DFT results

Formula & Space group & Method & Result \\
\hline
Sr2IrPd3Sn4 & P-4m2 & r2SCAN meta-GGA & electrons per atom (filled shells, Ir 5d) 8.3; band centre from the Fermi level (filled shells, Ir 5d) -2.46 eV; electrons per atom (filled shells, Pd 4d) 9.4; band centre from the Fermi level (filled shells, Pd 4d) -3.33 eV; electrons per atom (filled shells, Sn 5s) 1.5; band centre from the Fermi level (filled shells, Sn 5s) -7.62 eV \\
C6H8I4N4Pb & C2/c & r2SCAN+rVV10 & electrons per atom (filled shells, N 2p) 3.0; band centre from the valence band top (filled shells, N 2p) -7.03 eV; electrons per atom (filled shells, H 1s) 0.5; band centre from the valence band top (filled shells, H 1s) -7.82 eV; electrons per atom (filled shells, I 5p) 5.5; band centre from the valence band top (filled shells, I 5p) -1.32 eV \\
As3Ba2InPd4 & P-4m2 & r2SCAN meta-GGA & electrons per atom (filled shells, Ba 5p) 6.0; band centre from the Fermi level (filled shells, Ba 5p) -13.32 eV; electrons per atom (filled shells, Pd 4d) 9.3; band centre from the Fermi level (filled shells, Pd 4d) -3.08 eV; electrons per atom (filled shells, In 5s) 1.4; band centre from the Fermi level (filled shells, In 5s) -5.49 eV \\
C16H15NO3 & P-1 & r2SCAN+rVV10 & electrons per atom (filled shells, C 2p) 2.8; band centre from the valence band top (filled shells, C 2p) -5.30 eV; electrons per atom (filled shells, H 1s) 0.7; band centre from the valence band top (filled shells, H 1s) -5.97 eV; electrons per atom (filled shells, O 2p) 4.3; band centre from the valence band top (filled shells, O 2p) -4.81 eV \\
AgCoSc3 & Fmmm & r2SCAN meta-GGA & electrons per atom (filled shells, Sc 3d) 1.9; band centre from the Fermi level (filled shells, Sc 3d) -1.52 eV; electrons per atom (filled shells, Co 3d) 7.9; band centre from the Fermi level (filled shells, Co 3d) -1.91 eV; electrons per atom (filled shells, Ag 4d) 9.7; band centre from the Fermi level (filled shells, Ag 4d) -5.28 eV \\
CaRh3 & C2/m & r2SCAN meta-GGA & electrons per atom (filled shells, Rh 4d) 8.4; band centre from the Fermi level (filled shells, Rh 4d) -2.38 eV \\
Nd4Cu(TeO3)5Cl3 & C2 & r2SCAN meta-GGA & electrons per atom (filled shells, Te 5p) 1.9; band centre from the valence band top (filled shells, Te 5p) -6.21 eV; electrons per atom (filled shells, Cl 3p) 5.6; band centre from the valence band top (filled shells, Cl 3p) -3.79 eV; electrons per atom (filled shells, O 2p) 4.9; band centre from the valence band top (filled shells, O 2p) -4.58 eV \\
BaO2Zn & Cmcm & r2SCAN meta-GGA & electrons per atom (filled shells, Ba 5p) 5.9; band centre from the valence band top (filled shells, Ba 5p) -11.10 eV; electrons per atom (filled shells, Zn 3d) 9.9; band centre from the valence band top (filled shells, Zn 3d) -4.99 eV; electrons per atom (filled shells, O 2p) 5.4; band centre from the valence band top (filled shells, O 2p) -1.88 eV \\
AuGeTe3Y & P21/m & r2SCAN+rVV10 & electrons per atom (filled shells, Te 5s) 1.8; band centre from the valence band top (filled shells, Te 5s) -11.14 eV; electrons per atom (filled shells, Te 5p) 4.4; band centre from the valence band top (filled shells, Te 5p) -2.57 eV \\
N3YZn3 & P63/mmc & r2SCAN meta-GGA & electrons per atom (filled shells, Y 4d) 1.6; band centre from the valence band top (filled shells, Y 4d) -3.57 eV; electrons per atom (filled shells, Zn 3d) 10; band centre from the valence band top (filled shells, Zn 3d) -6.59 eV; electrons per atom (filled shells, N 2p) 4.6; band centre from the valence band top (filled shells, N 2p) -3.17 eV \\
Au3O2Rb9 & P-3m1 & r2SCAN meta-GGA & electrons per atom (filled shells, Rb 4p) 5.9; band centre from the Fermi level (filled shells, Rb 4p) -12.92 eV; electrons per atom (filled shells, Au 5d) 9.9; band centre from the Fermi level (filled shells, Au 5d) -4.12 eV; electrons per atom (filled shells, O 2p) 5.3; band centre from the Fermi level (filled shells, O 2p) -1.85 eV \\
Ni2ScSi & P63/mmc & r2SCAN meta-GGA & electrons per atom (filled shells, Sc 3d) 1.9; band centre from the Fermi level (filled shells, Sc 3d) -2.24 eV; electrons per atom (filled shells, Ni 3d) 8.9; band centre from the Fermi level (filled shells, Ni 3d) -2.17 eV; electrons per atom (filled shells, Si 3p) 3.3; band centre from the Fermi level (filled shells, Si 3p) -3.71 eV \\
Ca2O5Te & C2/c & r2SCAN meta-GGA & electrons per atom (filled shells, Te 5s) 0.7; band centre from the valence band top (filled shells, Te 5s) -9.03 eV; electrons per atom (filled shells, Te 5p) 1.2; band centre from the valence band top (filled shells, Te 5p) -4.96 eV; electrons per atom (filled shells, O 2p) 5.2; band centre from the valence band top (filled shells, O 2p) -1.99 eV \\
Sc4CuAg & F-43m & r2SCAN meta-GGA & electrons per atom (filled shells, Sc 3d) 1.9; band centre from the Fermi level (filled shells, Sc 3d) -1.18 eV; electrons per atom (filled shells, Cu 3d) 9.6; band centre from the Fermi level (filled shells, Cu 3d) -3.58 eV; electrons per atom (filled shells, Ag 4d) 9.7; band centre from the Fermi level (filled shells, Ag 4d) -5.36 eV \\
O8SnTi3 & P2 & r2SCAN meta-GGA & electrons per atom (filled shells, Ti 3d) 1.9; band centre from the valence band top (filled shells, Ti 3d) -3.08 eV; electrons per atom (filled shells, Sn 5s) 0.6; band centre from the valence band top (filled shells, Sn 5s) -6.39 eV; electrons per atom (filled shells, Sn 5p) 0.8; band centre from the valence band top (filled shells, Sn 5p) -4.04 eV \\
InPd2SbTi2 & I-42d & r2SCAN meta-GGA & electrons per atom (filled shells, Ti 3d) 2.8; band centre from the valence band top (filled shells, Ti 3d) -1.53 eV; electrons per atom (filled shells, Pd 4d) 9.2; band centre from the valence band top (filled shells, Pd 4d) -3.99 eV; electrons per atom (filled shells, In 5s) 1.2; band centre from the valence band top (filled shells, In 5s) -5.70 eV \\
LaMnNi3Al & P-6m2 & r2SCAN meta-GGA & electrons per atom (filled shells, Ni 3d) 8.9; band centre from the Fermi level (filled shells, Ni 3d) -2.00 eV; electrons per atom (filled shells, Al 3p) 2.5; band centre from the Fermi level (filled shells, Al 3p) -3.19 eV \\
Ni3MnCr2(PO4)6 & R3 & r2SCAN+U & electrons per atom (filled shells, Ni 3d) 8.1; band centre from the valence band top (filled shells, Ni 3d) -2.75 eV; electrons per atom (filled shells, Mn 3d) 4.8; band centre from the valence band top (filled shells, Mn 3d) -4.80 eV; electrons per atom (filled shells, Cr 3d) 4.0; band centre from the valence band top (filled shells, Cr 3d) -2.87 eV \\
CuS4Sb2 & Fd-3m & r2SCAN meta-GGA & electrons per atom (filled shells, Cu 3d) 9.6; band centre from the Fermi level (filled shells, Cu 3d) -2.38 eV; electrons per atom (filled shells, Sb 5s) 1.9; band centre from the Fermi level (filled shells, Sb 5s) -8.54 eV; electrons per atom (filled shells, Sb 5p) 2.3; electrons per atom (filled shells, S 3p) 4.6 \\
Hf2NbTe2 & I4/mmm & r2SCAN+rVV10 & electrons per atom (filled shells, Te 5p) 4.3; band centre from the Fermi level (filled shells, Te 5p) -3.81 eV \\
Mo4Sc3 & I4/mmm & r2SCAN meta-GGA & electrons per atom (filled shells, Sc 3d) 1.8; band centre from the Fermi level (filled shells, Sc 3d) -1.35 eV; electrons per atom (filled shells, Mo 4d) 5.4; band centre from the Fermi level (filled shells, Mo 4d) -2.01 eV \\
AgCsO8Ru2 & R-3 & r2SCAN meta-GGA & electrons per atom (filled shells, O 2p) 4.7; band centre from the Fermi level (filled shells, O 2p) -4.42 eV \\
C11H18INO6 & P21 & r2SCAN+rVV10 & electrons per atom (filled shells, C 2p) 2.6; band centre from the valence band top (filled shells, C 2p) -5.08 eV; electrons per atom (filled shells, H 1s) 0.7; band centre from the valence band top (filled shells, H 1s) -5.06 eV; electrons per atom (filled shells, O 2p) 4.5; band centre from the valence band top (filled shells, O 2p) -3.35 eV \\
FeS3TiTl & P-1 & r2SCAN meta-GGA & electrons per atom (filled shells, Tl 6s) 1.9; band centre from the valence band top (filled shells, Tl 6s) -5.18 eV; electrons per atom (filled shells, Tl 6p) 0.9; electrons per atom (filled shells, Fe 3d) 6.5; band centre from the valence band top (filled shells, Fe 3d) -2.96 eV; electrons per atom (filled shells, Ti 3d) 2.7 \\
PPbPd5 & P4/mmm & r2SCAN meta-GGA & electrons per atom (filled shells, P 3p) 3.5; band centre from the Fermi level (filled shells, P 3p) -5.57 eV \\
LaPRh2Sb & P4/nmm & r2SCAN meta-GGA & electrons per atom (filled shells, La 5d) 2.2; band centre from the Fermi level (filled shells, La 5d) -2.79 eV; electrons per atom (filled shells, La 4f) 0.2; band centre from the Fermi level (filled shells, La 4f) -2.02 eV; electrons per atom (filled shells, Rh 4d) 8.4; band centre from the Fermi level (filled shells, Rh 4d) -2.90 eV \\
Ba4Ge2O & P21/m & r2SCAN meta-GGA & electrons per atom (filled shells, O 2p) 5.2; band centre from the Fermi level (filled shells, O 2p) -4.04 eV \\
Mn4Ti5 & P-3m1 & r2SCAN meta-GGA & electrons per atom (filled shells, Ti 3d) 3.0; band centre from the Fermi level (filled shells, Ti 3d) -1.68 eV; electrons per atom (filled shells, Mn 3d) 5.8; band centre from the Fermi level (filled shells, Mn 3d) -2.19 eV \\
Au2In4La & Pnma & r2SCAN meta-GGA & electrons per atom (filled shells, La 5d) 2.3; band centre from the Fermi level (filled shells, La 5d) -2.61 eV; electrons per atom (filled shells, La 4f) 0.2; band centre from the Fermi level (filled shells, La 4f) -1.49 eV; electrons per atom (filled shells, Au 5d) 9.5; band centre from the Fermi level (filled shells, Au 5d) -5.23 eV \\
C9H7N3OS & P-1 & r2SCAN+rVV10 & electrons per atom (filled shells, N 2p) 3.8; band centre from the valence band top (filled shells, N 2p) -4.57 eV; electrons per atom (filled shells, S 3p) 3.8; band centre from the valence band top (filled shells, S 3p) -3.18 eV \\
SbAsTe3 & C2/m & r2SCAN+rVV10 & electrons per atom (filled shells, As 4p) 3.1; band centre from the valence band top (filled shells, As 4p) -3.89 eV; electrons per atom (filled shells, Te 5s) 1.9; band centre from the valence band top (filled shells, Te 5s) -11.18 eV; electrons per atom (filled shells, Te 5p) 4.2; band centre from the valence band top (filled shells, Te 5p) -2.78 eV \\
BaPbZn2F8 & I-4 & r2SCAN meta-GGA & electrons per atom (filled shells, Ba 5p) 5.9; band centre from the valence band top (filled shells, Ba 5p) -9.28 eV; electrons per atom (filled shells, Pb 6s) 1.9; band centre from the valence band top (filled shells, Pb 6s) -4.04 eV; electrons per atom (filled shells, Pb 6p) 0.6; band centre from the valence band top (filled shells, Pb 6p) -3.23 eV \\